Compound; Space group; System; Theory; Result
Mo3Lu2O12; C2/c; at 600 K; DFT (r2SCAN); "lattice heat conductivity 1.2 W/(m K); kL (no isotope scattering) 1.2 W/(m K); κ_lat (grain size 100 nm) 1.1 W/(m K); lattice heat diffusivity 0.40 mm²/s; volumetric heat capacity at constant volume 2.92 MJ/(m³ K); mode-heat-capacity-weighted average anharmonic linewidth as a percentage of frequency 7.5"
Rb2NiVS4; Fddd; -; r2SCAN+rVV10; "electron effective mass for density of states calculations 6.6 m_0; effective density of states for electrons at T = 300 K 4.2e+20 cm⁻³; CB1–CB2 separation within the CBM spin channel 0.59 eV; effective mass (holes) 5.4 m_0; effective hole mass for density of states calculations 8.7 m_0; valence band effective density of states Nv at 300 K 6.5e+20 cm⁻³"
Pd2Mn; P4/mmm; (102) slab; DFT (r2SCAN); γ_surf 1.73 J m⁻²
In2BiAs; P-4m2; -; r2SCAN+rVV10; average volume per atom 32.7 A^3/atom